Computed values

orthorhombic Pd1 Pt1 Ta2 (Cmmm), (001) biaxial strain, ε∥ = +1.5%, ε⊥ = 0; HSE (remark: doubtful); strain energy Es 13.09 meV atom⁻¹
monoclinic Cd1 I3 (C2), (100) biaxial strain, ε∥ = +2.4%, ε⊥ = 0; PET-MAD-S 1.6 (machine-learned potential); strain energy Es 2.047 meV atom⁻¹; average in-plane stress (tensile positive) 0.274 GPa
tetragonal Be1 Cd1 O2 (I-42d), under uniaxial strain of -2% in the [100] direction; r²SCAN; strain energy Es 1.806 meV atom⁻¹; longitudinal stress in uniaxial tension (+) or compression (−) -2.668 GPa
CuAlSTe (Cc), +2% biaxial strain in the (001) plane; r²SCAN; strain energy Es 4.335 meV atom⁻¹; average in-plane stress (tensile positive) 1.516 GPa